Calculated properties

[HSE06] Na2WCl6 (P21/c): sizes of the largest moments within atomic spheres (W) = 1.22 μB
[HSE06] NaZnCrF6 (P-31c): sizes of the largest moments within atomic spheres (Cr) = 2.44 μB
[HSE06] Cs2RbMn2Cl7 (I4/mmm): sizes of the largest moments within atomic spheres (Mn) = 4.46 μB
[HSE06] Na2LiNi3O6 (P-1): sizes of the largest moments within atomic spheres (Ni) = 0.91 μB, sizes of the largest moments within atomic spheres (O) = 0.13 μB
[HSE06] Tl2TaBr2Cl4 (C2/m): sizes of the largest moments within atomic spheres (Ta) = 0.54 μB
[HSE06] Ba2Mn(AsO4)2 (P21/c): sizes of the largest moments within atomic spheres (Mn) = 4.22 μB
[HSE06] FrCuScF6 (Imma): sizes of the largest moments within atomic spheres (Cu) = 0.83 μB
[HSE06] La2NSe (R3m): sizes of the largest moments within atomic spheres (La) = 0.18 μB
[HSE06] Sr3CoNbO7 (Aea2): sizes of the largest moments within atomic spheres (Co) = 2.94 μB, sizes of the largest moments within atomic spheres (O) = 0.14 μB
[HSE06] Sr2PdAlO6 (I4/m): sizes of the largest moments within atomic spheres (Pd) = 0.20 μB, sizes of the largest moments within atomic spheres (O) = 0.17 μB
[HSE06] RbTl2VCl6 (R-3): sizes of the largest moments within atomic spheres (V) = 1.75 μB
[HSE06] PaNI (R-3m): sizes of the largest moments within atomic spheres (Pa) = 0.52 μB
[HSE06] Rb4CeAc3O8 (R-3m): sizes of the largest moments within atomic spheres (Ce) = 0.94 μB
[HSE06] LaU2O7 (P21/m): sizes of the largest moments within atomic spheres (U) = 0.86 μB
[HSE06] C6H22CuN4O8 (P-1): sizes of the largest moments within atomic spheres (Cu) = 0.70 μB
[HSE06] NiCo3As3S5 (R3): sizes of the largest moments within atomic spheres (Co) = 0.81 μB, sizes of the largest moments within atomic spheres (Ni) = 0.80 μB, sizes of the largest moments within atomic spheres (As) = 0.13 μB, sizes of the largest moments within atomic spheres (S) = 0.11 μB